First-principles data

formula  symmetry  method  remark  result
CaAgSi  P-6m2  r²SCAN  -  unit cell volume 189.5 Å³; number of atoms in the cell 9
tetragonal MnInSi  I4/mmm  r²SCAN  -  cell volume V 199.8 Å³; number of atoms in the cell 12; volume per atom 16.65 Å³
tetragonal MnPt  P4/mmm  PET-OMat-S (machine-learned potential)  doubtful: it relaxed to a cell whose proportions differ from the given one's by over 8%  volume of the unit cell 29.97 Å³; number of formula units Z 1
orthorhombic BeSnPAs  I2<sub>1</sub>2<sub>1</sub>2<sub>1</sub>  PBEsol  -  conventional cell volume (Z = 4) 330.8 Å³
tetragonal Sr<sub>2</sub>NiPd<sub>3</sub>Sb<sub>4</sub>  P-4m2  r²SCAN  -  volume of the unit cell (Z = 1) 229.2 Å³
CrPt2  I4/mmm  r²SCAN  -  volume of the unit cell (Z = 2) 87.24 Å³
Y4SbAs2Te  P2/m  r2SCAN+rVV10  -  volume of the unit cell 213.8 Å³; number of atoms in the cell 8
triclinic Sc<sub>2</sub>TaNb<sub>20</sub>S<sub>40</sub>  P-1  r²SCAN  -  volume of the conventional unit cell (63 atoms) 1232 Å³
rhombohedral BiSb<sub>3</sub>Te<sub>6</sub>  R3m  revPBE+D3  -  unit cell volume (hexagonal axes, Z = 3) 1008 Å³
hexagonal BaSiO<sub>3</sub>  P6<sub>3</sub>/mmc  r²SCAN  -  cell volume 129.0 Å³; number of formula units Z 2; volume per atom 12.90 Å³
cubic In<sub>4</sub>AsP<sub>3</sub>  P-43m  PBE  -  unit-cell volume 217.4 Å³; number of atoms in the cell 8
Mg2Zr2Sc  I4/mmm  PBEsol  -  conventional cell volume (Z = 2) 220.8 Å³
Co2 Na1 O6 Te1  R3, rhombohedral  r2SCAN+U  -  unit cell volume (hexagonal axes, Z = 3) 326.1 Å³
ZnGaPO  Pca21  r²SCAN  -  unit cell volume 249.9 Å³; number of atoms in the cell 16
tetragonal Hf<sub>2</sub>CN  P4/nmm  PBEsol  -  unit cell volume 94.71 Å³; number of formula units Z 2
rhombohedral Li<sub>2</sub>TaNbO<sub>6</sub>  R3  PET-MAD-S 1.6 (machine-learned potential)  -  volume of the unit cell (hexagonal axes) 332.2 Å³; number of formula units Z 3
monoclinic Sr<sub>4</sub>MnPdO<sub>6</sub>  C2/m  PET-OMat-S (machine-learned potential)  -  conventional cell volume (Z = 2) 374.4 Å³
tetragonal BiOBr  -  r2SCAN0  -  volume of the unit cell 129.6 Å³; number of formula units Z 2
PtInGa  P-62m  r²SCAN  -  unit cell volume (Z = 3) 162.1 Å³; volume per atom 18.01 Å³
tetragonal Ba<sub>2</sub>ZrSnO<sub>6</sub>  P4/mmm  LDA  -  unit cell volume 138.9 Å³; number of formula units Z 1
rock-salt InN  Fm-3m  BLYP  -  volume of the conventional unit cell 111.9 Å³; number of formula units Z 4
tetragonal Gd<sub>4</sub>SiS<sub>3</sub>  I4/mmm  r²SCAN  -  conventional cell volume 366.6 Å³; number of atoms in the cell 16
rhombohedral Ni<sub>3</sub>(O<sub>2</sub>)<sub>4</sub>  R-3  r²SCAN  -  conventional cell volume (hexagonal axes) 301.6 Å³; number of atoms in the cell 33
trigonal W<sub>2</sub>SSe<sub>3</sub>  P-3m1  PBE+D3(BJ)  -  unit cell volume 230.8 Å³; number of atoms in the cell 12
rhombohedral YTlSTe  R3m  optB86b-vdW  -  unit cell volume (hexagonal axes, 12 atoms) 359.1 Å³
hexagonal BaAgBi  P-6m2  PBEsol  -  unit cell volume 97.41 Å³; number of formula units Z 1
2H-GaSb  -  r2SCAN+rVV10  -  cell volume V 113.8 Å³; number of formula units Z 2
tetragonal Mg<sub>4</sub>ZnGa  I422  vdW-DF3-opt1  -  unit cell volume (Z = 2) 235.8 Å³; volume per atom 19.65 Å³
Ta2Sn  I4/mmm  PBEsol  -  unit cell volume (6 atoms) 111.9 Å³
tetragonal BeOsGe  I4mm  MACE-MPA-0 (machine-learned potential)  -  unit cell volume 73.35 Å³; number of atoms in the cell 6
trigonal Co<sub>5</sub>Ag<sub>6</sub>Au  P3m1  PBE  -  unit cell volume (12 atoms) 181.6 Å³
monoclinic InGaBi<sub>2</sub>  C2/m  r2SCAN+rVV10  -  volume of the conventional unit cell 445.0 Å³; number of formula units Z 4